Compound, Symmetry, Functional, Electron effective mass [m₀]
C9H12ClN3O3Zn, P-1, r2SCAN+rVV10, 3.80